Simulation summary

Compound; Symmetry; Functional; Result
CsCuO2; Cmcm; DFT-LDA; unit-cell volume (Z = 4) 321.4 Å³
HfIr2NiSi4; Pm, no. 6; PET-OMat-S (machine-learned potential); "unit-cell volume 121.4 Å³; number of atoms in the cell 8"
Bi2SSe2; Pnma, no. 62; GGA-PBEsol; unit-cell volume (Z = 4) 522.9 Å³
ZnFeAuSe3; P4/nmm, no. 129; r²SCAN+rVV10; "unit-cell volume 273.5 Å³; number of atoms in the cell 12"